tetragonal MgCdSTe (I-4m2, No. 119) | r²SCAN | volume of the unit cell: 373.6 Å³ | number of formula units Z: 4
monoclinic Pd₈Si₂Se (C2/m, No. 12) | r²SCAN | volume of the conventional unit cell (22 atoms): 330.4 Å³ | volume per atom: 15.02 Å³
orthorhombic CsK₃O₅N₂ (Immm, No. 71) | r²SCAN | cell volume V: 460.2 Å³ | number of formula units Z: 2
cubic IrPTe (P2₁3, No. 198) | GGA-PBEsol | unit-cell volume (Z = 4): 218.5 Å³
trigonal GaSnCsCl₆ (P312, No. 149) | PBEsol+D3(BJ) | cell volume: 288.9 Å³ | number of atoms in the cell: 9
rhombohedral GaSiTe (R-3m, No. 166) | r2SCAN+rVV10 | cell volume (hexagonal axes): 479.0 Å³ | number of formula units Z: 6
tetragonal Ag₄Ti₃Sc (I4mm, No. 107) | MACE-MPA-0 (machine-learned potential) | unit cell volume (16 atoms): 286.3 Å³
EuHPO4 (P21/c) | r²SCAN | volume of the conventional unit cell (28 atoms): 338.2 Å³ | volume per atom: 12.08 Å³
Sr3CaF8 (I4/mmm) | SevenNet-0 (machine-learned potential) | unit cell volume: 386.4 Å³ | number of formula units Z: 2
trigonal Zn₂HgTe₃ (P3m1, No. 156) | r²SCAN | volume of the conventional unit cell (Z = 1): 184.7 Å³ | volume per atom: 30.78 Å³
Cu6SbAsSe8 (Amm2) | GGA-PBEsol | volume of the conventional unit cell (Z = 2): 697.7 Å³ | volume per atom: 21.80 Å³
monoclinic InBiLi₂S₄ (P2/m, No. 10) | r²SCAN | volume of the conventional unit cell (8 atoms): 161.6 Å³
orthorhombic AlCuPu (Imma, No. 74) | r²SCAN | cell volume: 216.7 Å³ | number of formula units Z: 4
monoclinic Ca₂SiO₄ (C2/c, No. 15) | GGA-PBEsol | unit cell volume: 375.2 Å³ | number of formula units Z: 4 | volume per atom: 13.40 Å³
Sc3PtZn3Si2 (P-62m) | LDA | unit cell volume: 143.0 Å³ | number of atoms in the cell: 9 | volume per atom: 15.89 Å³
orthorhombic GeSb₂S₂Te₂ (Imm2, No. 44) | GGA-PBE | cell volume V: 441.5 Å³ | number of formula units Z: 2
rhombohedral Pb₂Li₂TeSe₂ (R-3m, No. 166) | r2SCAN+rVV10 | unit-cell volume (hexagonal axes, Z = 3): 545.2 Å³
rhombohedral TiNiCdTe₄ (R3m, No. 160) | rev-vdW-DF2 | cell volume V (hexagonal axes): 518.7 Å³ | number of formula units Z: 3
cubic TlNaK₂F₆ (Fm-3m, No. 225) | HSE | unit cell volume (40 atoms): 673.6 Å³
monoclinic ZnCu₂GeSeSTe₂ (Cm, No. 8) | HISS | unit-cell volume: 376.2 Å³ | number of formula units Z: 2 | volume per atom: 23.51 Å³
tetragonal Ba₂GeO₄ (I4/mmm, No. 139) | CHGNet 0.3.0 (machine-learned potential) | unit cell volume (14 atoms): 216.9 Å³
ordered Hf₀.₅Zr₀.₅O₂ (Cmmm, No. 65) | GGA-PBEsol | unit-cell volume: 150.6 Å³ | number of atoms in the cell: 12 | volume per atom: 12.55 Å³
6H-ZnS (P6₃mc, No. 186) | GGA-PBEsol | unit cell volume (12 atoms): 230.9 Å³
HfTi3N4 (P4/mmm) | GFN1-xTB (tight binding) | cell volume V: 75.61 Å³ | number of formula units Z: 1
tetragonal VNb₂CN₂ (I4/mmm, No. 139) | r²SCAN | unit cell volume: 124.9 Å³ | number of formula units Z: 2 | volume per atom: 10.41 Å³
Ba8La15TiO32 (C2/m) | HSE | volume of the conventional unit cell (112 atoms): 2239 Å³ | volume per atom: 19.99 Å³
MoTe2 (P-6m2) | r2SCAN+rVV10 | unit-cell volume (Z = 4): 312.8 Å³ | volume per atom: 26.07 Å³
orthorhombic SiSe₂ (Ibam, No. 72) | PET-MAD-S 1.6+D3(BJ) (machine-learned potential) | volume of the conventional unit cell: 337.1 Å³ | number of formula units Z: 4
tetragonal SnGe₃ (P-4m2, No. 115) | GGA-PBE | unit cell volume: 107.7 Å³ | number of formula units Z: 1 | volume per atom: 26.93 Å³
Cs2KGdH6 (Fm-3m) | HSE | unit-cell volume: 922.8 Å³ | number of atoms in the cell: 40
CaAuP (P63/mmc) | PET-OMAD-S (machine-learned potential) | unit cell volume: 121.4 Å³ | number of atoms in the cell: 6 | volume per atom: 20.23 Å³
tetragonal Al₂CuTi (P4/mmm, No. 123) | HSE | unit cell volume: 58.34 Å³ | number of atoms in the cell: 4